MPB, on r2SCAN with the gap of HSE06 run on rhombohedral Tc6Cu3LiTe3S8 [R-3c] finished: least pitch of two waveguides at 1310 nm = 832 nm